First-principles data

We ran r2SCAN+rVV10 on Y₄Ni₆TlInGe₈ (space group I-42m) and found that its unit cell volume (Z = 2) is 682.7 Å³. We ran vdW-DF-C09 on Fe₄N (space group Pm-3m) and found that its unit cell volume is 51.49 Å³ and its number of atoms in the cell is 5. We ran r2SCAN on LaZnAl (space group P6₃mc) and found that its unit cell volume is 143.2 Å³, its number of formula units Z is 2 and its volume per atom is 23.87 Å³. When CuReO₃F₂ (space group P2₁/m) is calculated with r2SCAN, the unit cell volume (Z = 2) is 181.6 Å³. We ran r2SCAN on BaPt3H6 (space group P6/mmm) and found that its unit cell volume is 136.3 Å³ and its number of atoms in the cell is 10. When Ba₂LaNbO₆ (space group I4/m) is calculated with PBEsol, the unit cell volume (Z = 2) is 317.8 Å³. We ran r2SCAN on Ti3Mo (space group Cmcm) and found that its unit cell volume is 265.4 Å³ and its number of formula units Z is 4. We ran r2SCAN on Li₂PtS₂ (space group Cmc2₁) and found that its unit cell volume (Z = 4) is 330.5 Å³. When RbCu₃Ni₄(P₂O₆F)(P₂O₇)₃ (space group P1) is calculated with r2SCAN+U, the unit cell volume (44 atoms) is 507.8 Å³. When Sc₂Zr₃N₄ (space group P-3m1) is calculated with rSCAN, the unit cell volume is 118.1 Å³, the number of atoms in the cell is 9 and the volume per atom is 13.12 Å³. When La₂ScNiPt₂C₄ (space group Pmm2) is calculated with r2SCAN, the unit cell volume is 1282 Å³, the number of atoms in the cell is 80 and the volume per atom is 16.03 Å³. We ran PBEsol on Mg₄SiGeO₈ (space group F-43m) and found that its unit cell volume is 547.2 Å³ and its number of atoms in the cell is 56. We ran SevenNet-l3i5 (machine-learned potential) on Al8P4SbAs3 (space group R3m) and found that its unit cell volume (hexagonal axes) is 1095 Å³ and its number of atoms in the cell is 48. We ran PBEsol on PbSnO₃ (space group Cmcm) and found that its unit cell volume is 279.5 Å³, its number of formula units Z is 4 and its volume per atom is 13.97 Å³. We ran r2SCAN on LuRh₃B₂ (space group P6/mmm) and found that its unit cell volume (Z = 1) is 77.16 Å³ and its volume per atom is 12.86 Å³. When GaAl₃P₂As₂ (space group Pmm2) is calculated with SCAN+rVV10, the unit cell volume is 171.6 Å³ and the number of formula units Z is 1. When Ti₃RhMn₂ (space group P4/mmm) is calculated with r2SCAN (remark: doubtful), the unit cell volume (6 atoms) is 81.94 Å³. We ran r2SCAN on Ca₃Cd₂As₂Se₂ (space group Pnnm) and found that its unit cell volume (18 atoms) is 471.2 Å³. When VWSi₄ (space group P4/mmm) is calculated with r2SCAN, the unit cell volume is 78.02 Å³ and the number of formula units Z is 1. We ran r2SCAN+U on Ba₃Pu₂O₇ (space group C2/m) and found that its unit cell volume is 434.9 Å³, its number of atoms in the cell is 24 and its volume per atom is 18.12 Å³. When V₈Mo₄Cr (space group C2/m) is calculated with r2SCAN, the unit cell volume is 357.8 Å³, the number of formula units Z is 2 and the volume per atom is 13.76 Å³. When Ti₆Sb₂P (space group P-62m) is calculated with r2SCAN, the unit cell volume (9 atoms) is 156.4 Å³ and the volume per atom is 17.38 Å³. We ran r2SCAN on BaZn₂Ga₆ (space group P4/mmm) and found that its unit cell volume (Z = 1) is 181.6 Å³. We ran MACE-MPA-0 (machine-learned potential) on CoCu2Ni2 (space group I4mm) and found that its unit cell volume (Z = 2) is 113.8 Å³.